DFT results

Q: What does r2SCAN give for Ni4Au [C2/m]?
A: The mean distance from the Ni site to its 12 nearest neighbours is 2.568 Å.